Calculated properties

Compound  Space group  System  Functional  Remark  Result  observed
Ir2 Sc1 Zr1  Fm-3m, no. 225  -  AM05  -  DOS within ~0.2 eV of E<sub>F</sub> 0.774 states/eV per atom; mean magnitude of the group velocity on the Fermi surface 4.862 10⁵ m/s  -
fluorite-type LaH<sub>2</sub>  -  -  revPBE  -  heat of formation -0.6 eV per atom  formation enthalpy -49.6 kcal/mol (dissociation pressure)
2H-CuScO2  P63/mmc  -  r²SCANh  -  magnetization M 0.0 μ_B/atom  -
Ca1 Ge2 Ru1  P2<sub>1</sub>/m, no. 11  -  r2SCAN meta-GGA  -  ε″ (interband, 0.5 eV) 41; ε″ (interband, 0.75 eV) 29; ε″ (interband, 1 eV) 21; ε″ (interband, 1.25 eV) 16; ε″ (interband, 1.5 eV) 15; ε″ (interband, 2 eV) 13  -
Co4 Ge3 Si1 V4  P-43m, no. 215  -  DFT (PBEsol)  doubtful  m<sub>h</sub>* (harmonic average over directions) 1.406 m₀  -
LaScCd  P4/nmm  -  r2SCAN meta-GGA  the magnetic order is undecided  magnetization M 0.0 μ_B/atom  -
Al1 Ge1 Ru2  Fm-3m, no. 225  -  r2SCAN meta-GGA  -  reflectance at a wavelength of 450 nm 44 %; reflectance at a wavelength of 550 nm 37 %; reflectance at a wavelength of 633 nm 28 %; reflectance at a wavelength of 650 nm 26 %  -
Ag1 Al1 Mg2 S4  I-42m, no. 121  -  r2SCAN meta-GGA  -  average longitudinal optical (LO) phonon energy 50 meV  -
La2 O6 Rh1 Y1  P2<sub>1</sub>/c, no. 14  -  r2SCAN meta-GGA  -  second-order elastic constant C<sub>11</sub> 244 GPa; second-order elastic constant C<sub>12</sub> 164 GPa; second-order elastic constant C<sub>13</sub> 110 GPa; second-order elastic constant C<sub>22</sub> 241 GPa; second-order elastic constant C<sub>23</sub> 107 GPa; second-order elastic constant C<sub>33</sub> 275 GPa  -
CaHI(001)/KCl(100) heterostructure  -  -  r²SCAN+rVV10 with HSE06 band edges  -  valence band step from KCl to CaHI 0.70 eV; conduction band step from KCl to CaHI -1.98 eV  -
Al4 Pt1 Rh1 Sc2  Amm2, no. 38  -  r2SCAN meta-GGA  -  hyperbolic window width 0.00 eV; average imaginary part of the interband relative permittivity (800–2500 nm) 31  -
Ag3 Ga3 Sr1  P2<sub>1</sub>/m, no. 11  -  r2SCAN meta-GGA  -  density of states at the Fermi level 0.37 per eV per atom  -
Cs3 O12 S3 Yb1(010) surface  Cc, no. 9  terminated by Cs (out of CsO), with O (out of CsO) and Cs beneath  r2SCAN meta-GGA  -  E<sub>surf</sub> 0.2 J/m²  -
pyrite PtP<sub>2</sub>  -  positive charge carriers (holes)  r²SCAN with spin–orbit coupling  -  thermopower at 900 K for a doping level of 1e+18 cm⁻³ 680 μV K⁻¹; thermopower at 900 K for a doping level of 1e+19 cm⁻³ 485 μV K⁻¹; thermopower at 900 K for a doping level of 1e+20 cm⁻³ 290 μV K⁻¹; thermopower at 900 K for a doping level of 1e+21 cm⁻³ 117 μV K⁻¹  -
Mg1 N2 Zn2  P-3m1, no. 164  -  an optimally tuned hybrid with spin-orbit coupling  -  calculated E<sub>g</sub> 1.4 eV  -
AgAu6Zn4  I-42m  -  r2SCAN meta-GGA  -  absorption cross section per unit volume of a small sphere in water from 400 to 700 nm 14 μm²/μm³; absorption cross section per unit volume of a small sphere in water from 700 to 1350 nm 1.9 μm²/μm³  -
Mn3 Ni1 O12 Y4  P-1, no. 2  -  Boltzmann equation in r²SCAN  -  mean fractional phonon linewidth ⟨Γ/ω⟩ at T = 300 K from r²SCAN 1.9 %  -
Cu2 Li1 Sn1  P6<sub>3</sub>/mmc, no. 194  spin-orbit: if heavy  the bands' velocities (r²SCAN, with PBEsol's spin-orbit correction)  -  ħω_p (r2SCAN, incl. any SOC correction) 6.09 eV  -
Y4ZnIn3  P4/mmm  -  r2SCAN meta-GGA  -  L* value 80; CIELAB a* 0.00; colour coordinate b* -2; CIELAB chroma C* 2  -
BaSc2Te4  Cmcm  -  r²SCAN+rVV10  -  Ba-site V<sub>zz</sub> 6.15 ×10²¹ V/m²; EFG asymmetry (Ba) 0.06; size of the Ba NMR quadrupolar coupling C<sub>Q</sub> 35.1 MHz; highest pure quadrupole resonance frequency of barium 17.6 MHz; Sc-site V<sub>zz</sub> -2.52 ×10²¹ V/m²; EFG asymmetry (Sc) 0.25  -
Cs1 Nb6 S8  P-3, no. 147  -  r2SCAN meta-GGA  -  reflectance at a wavelength of 450 nm 41 %; reflectance at a wavelength of 550 nm 43 %; reflectance at a wavelength of 633 nm 40 %; reflectance at a wavelength of 650 nm 41 %  -
As4 Ba8 F2 O1  I4/mmm, no. 139  -  r²SCAN+rVV10  -  conduction-band effective mass parallel to the ab plane 0.39 m₀  -
Fe1 N2 Sr1  Cmce, no. 64  biaxially strained by +1.5% in the (100) plane  vdW-DF-cx  -  DOS within ~0.4 eV of E<sub>F</sub> 0.619 states/eV per atom  -
C<sub>6</sub>H<sub>7</sub>ClCoN<sub>2</sub>O<sub>3</sub>  P2<sub>1</sub>/c, no. 14  -  r²SCAN+rVV10  -  mean net atomic charge of Co from Bader analysis 1.40 e; mean net atomic charge of C from Bader analysis 0.74 e; mean net atomic charge of O from Bader analysis -1.22 e; mean net atomic charge of N from Bader analysis -1.30 e; mean net atomic charge of H from Bader analysis 0.16 e; mean net atomic charge of Cl from Bader analysis -0.69 e  -
Co6 Ga6 La1  Immm, no. 71  -  r2SCAN meta-GGA  -  saturation magnetic polarisation J<sub>s</sub> 0.64 T; Fermi-level spin polarization -36 %  -
rock-salt MgS  Fm-3m  P on S's site  r²SCAN with HSE06 band edges  -  ZPL position for electron capture by a center of charge 0 2.44 eV; lattice relaxation energy for electron capture by the 0 charge state 0.66 eV; ⟨ħω⟩ (e⁻ capture, initial q = 0) 40 meV; lower limit of the Huang-Rhys parameter for electron capture at q = 0 16.3; classical barrier height E<sub>b</sub> for radiationless electron capture at defect charge 0 1.21 eV; PL band maximum ħω_max for radiative capture of a CBM electron in charge state 0 1.78 eV  -
Ba1 O8 P2 Zn2  P2<sub>1</sub>/c, no. 14  Zn<sub>Ba</sub> defect  r²SCAN with HSE06 band edges  -  no. of unpaired electrons for defect charge +1 1; no. of unpaired electrons for defect charge 0 0.00; no. of unpaired electrons for defect charge -2 0.00  -
Al1 Pd1 Rh1 Zn1  P4mm, no. 99  -  BEEF-vdW  -  calculated E<sub>g</sub> 0.0 eV  -
Ba1 In1 Sb1  P3m1, no. 156  -  r²SCAN+rVV10  with most of the surface rearranged  equilibrium morphology flatness 1  -
H2 K2 Se1  C2/c, no. 15  cell parameters taken from K<sub>2</sub>H<sub>2</sub>Te  MACE-MPA-0 (machine-learned potential)  -  wavenumber of the lowest-lying optical phonon at the Brillouin zone centre (negative if imaginary) -140.5 cm^-1  -
NaPbNdIrO6  P21  -  r2SCAN meta-GGA  -  density 8.27 g/cm3; formation energy with respect to competing phases 3 meV atom⁻¹  -
Br1 K1 O4  Pnma, no. 62  -  HSE06 hybrid DFT  -  calculated E<sub>g</sub> 5.6 eV  -